First-principles data

r2SCAN meta-GGA gives the Mn-Pd-Cu compound MnPdCu4 [C2/m] an energy above the hull (EAH) of 77 meV atom⁻¹, a cohesive energy of 3.92 eV/atom, an electronic DOS g(EF) of 0.32 per eV per atom, a band-structure Sommerfeld coefficient γ_band of 4.56 mJ/(mol K²) and a theoretical density of 9.10 g/cm³.
r2SCAN meta-GGA predicts that the manganese copper antimonide MnCuSb2 [P-3m1] has an energy above the hull (EAH) of 45 meV atom⁻¹, a cohesive energy of 3.13 eV/atom, an electronic DOS g(EF) of 0.40 per eV per atom, a band-structure Sommerfeld coefficient γ_band of 3.76 mJ/(mol K²), a theoretical density of 7.43 g/cm³ and a spin-orbit-corrected formation energy per atom of -0.073 eV/atom.
Experiment gives Ag4TeS (cervelleite, P21/c) a density of 8.53 g/cm³ (X-ray density). r2SCAN meta-GGA gives Ag4TeS [Imma] an energy above the hull (EAH) of 53 meV atom⁻¹, a cohesive energy of 2.85 eV/atom, an electronic DOS g(EF) of 0.012 per eV per atom, a band-structure Sommerfeld coefficient γ_band of 0.18 mJ/(mol K²), a theoretical density of 7.37 g/cm³ and a spin-orbit-corrected formation energy per atom of -0.056 eV/atom.
r²SCAN+rVV10 predicts that the barium rhodium silver antimonide BaRhAgSb2 [P4/nmm] has an energy above the hull (EAH) of 23 meV atom⁻¹, a cohesive energy of 4.11 eV/atom, an electronic DOS g(EF) of 0.38 per eV per atom, a band-structure Sommerfeld coefficient γ_band of 4.50 mJ/(mol K²), a theoretical density of 8.00 g/cm³ and a spin-orbit-corrected formation energy per atom of -0.744 eV/atom.
r2SCAN meta-GGA gives Pd4Ca2GeSi3 [P-4m2] an energy above the hull (EAH) of 51 meV atom⁻¹, a cohesive energy of 4.59 eV/atom, an electronic DOS g(EF) of 0.43 per eV per atom, a band-structure Sommerfeld coefficient γ_band of 10.2 mJ/(mol K²) and a theoretical density of 6.19 g/cm³.
r2SCAN meta-GGA gives the Mg-Au-In compound MgAu6In [I4/mmm] an energy above the hull (EAH) of 38 meV atom⁻¹, a cohesive energy of 3.32 eV/atom, an electronic DOS g(EF) of 0.33 per eV per atom, a band-structure Sommerfeld coefficient γ_band of 6.24 mJ/(mol K²), a theoretical density of 15.09 g/cm³ and a spin-orbit-corrected formation energy per atom of -0.241 eV/atom.
r2SCAN meta-GGA gives the Sr-Tl compound SrTl3 [Pm-3m] an energy above the hull (EAH) of 30 meV atom⁻¹, a cohesive energy of 2.32 eV/atom, an electronic DOS g(EF) of 0.55 per eV per atom, a band-structure Sommerfeld coefficient γ_band of 5.20 mJ/(mol K²), a theoretical density of 9.61 g/cm³ and a spin-orbit-corrected formation energy per atom of -0.357 eV/atom.
r2SCAN meta-GGA predicts that the Sr-Ca-Pt compound SrCa2Pt2 [Cmc2_1] has an energy above the hull (EAH) of 60 meV atom⁻¹, a cohesive energy of 4.28 eV/atom, an electronic DOS g(EF) of 0.20 per eV per atom, a band-structure Sommerfeld coefficient γ_band of 2.40 mJ/(mol K²), a theoretical density of 6.88 g/cm³ and a spin-orbit-corrected formation energy per atom of -0.771 eV/atom.
r2SCAN meta-GGA predicts that Sc8GeTe3 [Pm] has an energy above the hull (EAH) of 0.0 meV atom⁻¹, a cohesive energy of 4.48 eV/atom, an electronic DOS g(EF) of 0.56 per eV per atom, a band-structure Sommerfeld coefficient γ_band of 15.8 mJ/(mol K²), a theoretical density of 4.87 g/cm³ and a spin-orbit-corrected formation energy per atom of -0.903 eV/atom.
r2SCAN meta-GGA gives the magnesium manganese ruthenium arsenide Mg2MnRuAs2 [Ibam] an energy above the hull (EAH) of 109 meV atom⁻¹, a cohesive energy of 3.59 eV/atom, an electronic DOS g(EF) of 0.31 per eV per atom, a band-structure Sommerfeld coefficient γ_band of 4.38 mJ/(mol K²) and a theoretical density of 5.78 g/cm³.
r2SCAN meta-GGA gives the rhodium tin phosphide Rh5SnP [P4/mmm] an energy above the hull (EAH) of 67 meV atom⁻¹, a cohesive energy of 5.30 eV/atom, an electronic DOS g(EF) of 0.72 per eV per atom, a band-structure Sommerfeld coefficient γ_band of 11.90 mJ/(mol K²), a theoretical density of 10.76 g/cm³ and a spin-orbit-corrected formation energy per atom of -0.456 eV/atom.
r2SCAN meta-GGA gives LuMnSi [Pnma] an energy above the hull (EAH) of 0.0 meV atom⁻¹, a cohesive energy of 4.73 eV/atom, an electronic DOS g(EF) of 0.69 per eV per atom, a band-structure Sommerfeld coefficient γ_band of 4.86 mJ/(mol K²) and a theoretical density of 8.00 g/cm³.